First-principles data

According to r²SCAN with HSE06 band edges, interstitial magnesium in Mg₃WO₆ (No. 148) (remark: further charges may be stable) has an E(2+/1+) - E_VBM of 3.28 eV and an E_CBM - E(2+/1+) of 1.52 eV.
According to hybrid DFT (HSE06), a substitutional nitrogen impurity at the oxygen site in C₃H₃InO₆ (No. 173) (on the 6c site with fractional coordinates (0.02, 0.58, 0.76)) has an E(1+/1−) - E_VBM of 3.66 eV and an E_CBM - E(1+/1−) of 3.15 eV.